SrCaCuGeSi2 (space group Fmmm) was studied in r²SCAN, where its states at the Fermi level per eV per atom of its element (Sr 4d) equals 0.21, its states at the Fermi level per eV per atom of its element (Ca 3d) equals 0.12, its states at the Fermi level per eV per atom of its element (Cu 3d) equals 0.031, its states at the Fermi level per eV per atom of its element (Ge 4s) equals 0.002, its states at the Fermi level per eV per atom of its element (Ge 4p) equals 0.096 and its states at the Fermi level per eV per atom of its element (Si 3p) equals 0.14. Within r²SCAN, GaCu2 (space group Pnma, no. 62) is found to have a resistivity times mean free path along worst axis of 9.02 ×10⁻¹⁶ Ω m². Within r²SCAN, Mg3PdPt2Ga3 (space group P-62m) (remark: metallic, and in good metals electrons carry most of the heat) is found to have a bulk over shear modulus of 2.72, a longitudinal sound speed of 4.10 km/s, a transverse sound speed of 2.03 km/s, a mean sound speed of 2.28 km/s, a Debye temperature of 268 K and a minimum lattice thermal conductivity of 0.71 W/(m K). amorphous AlLaOxNy (Al:La = 54:46, O:N = 95:5) was studied in r2SCAN+rVV10 (remark: a learned potential made the glass; this method failed its lab check; its conductivities tend to be low), where its Allen-Feldman thermal conductivity (100 K) equals 0.382 W/(m K), its Allen-Feldman thermal conductivity (150 K) equals 0.532 W/(m K), its Allen-Feldman thermal conductivity (200 K) equals 0.637 W/(m K), its Allen-Feldman thermal conductivity (250 K) equals 0.712 W/(m K), its Allen-Feldman thermal conductivity (400 K) equals 0.831 W/(m K) and its Allen-Feldman thermal conductivity (500 K) equals 0.868 W/(m K). Within r2SCAN+rVV10, CsPbI2Cl (space group P4/mmm) is found to have an electron mass (in the ab plane) of 0.14 m_e and an electron mass (along c) of 1.1 m_e. V3NbO8 (space group Pm, no. 6) was studied in HISS, where its largest spin moment on one atom equals 1.484 μB. Within r2SCAN+rVV10 with HSE06 band edges, a film of ZnSiAs2(100) [I-42d] on SnO(001) [P4/nmm] is found to have a valence offset (film less substrate) of -0.338 eV and a conduction offset (film less substrate) of 1.11 eV. Cu4Na2S3 (space group C2/m, no. 12) was studied in r²SCAN, where its bulk modulus equals 56 GPa. Within r2SCAN with HSE06's shift, amorphous Ge40Ga25Se35 (remark: a learned potential made the glass; this method failed a lab check: Tauc gap, between like materials) is found to have a calculated Tauc gap of 0.945 eV. Within r²SCAN, Sr2FeO3Br (space group P4/nmm) is found to have a Neel temperature of 349 K, a mean field temperature of 780 K, a Curie Weiss temperature of -729 K, a magnon bandwidth of 87 meV and a fastest magnon speed of 37 km/s. Within r2SCAN+rVV10, Zr(10-11) [P63/mmc] on Mo2N(001) [I41/amd] is found to have a work of separation of 4.34 J/m², a shortest distance across of 2.23 Å and a contact potential of 0.24 eV. SrMnGe2S6 (space group C2/c) was studied in r2SCAN+rVV10, where its largest spin moment within a sphere equals 4.15 μB. Na2MgZrSeS3 (space group Pm) was studied in LDA, where its hole mass (harmonic mean over directions) equals 0.586 m_e. Within r²SCAN, IrRh2Ni (space group Pmmm, no. 47) is found to have a states at the Fermi level of 1.09 per eV per atom. P-type transport in AgBS2 (space group I-42d, no. 122) was studied in HSE06 with spin–orbit coupling, where its Seebeck coefficient at 600 K (doping 1e+18 per cm³) equals 763 μV/K, its Seebeck coefficient at 600 K (doping 1e+19 per cm³) equals 565 μV/K, its Seebeck coefficient at 600 K (doping 1e+20 per cm³) equals 369 μV/K and its Seebeck coefficient at 600 K (doping 1e+21 per cm³) equals 186 μV/K. Within r²SCAN, paraelectric barium aluminum oxide ([0001] axis strained uniaxially by +1.2%) (remark: doubtful) is found to have a hole mass (harmonic mean over directions) of 2.148 m_e.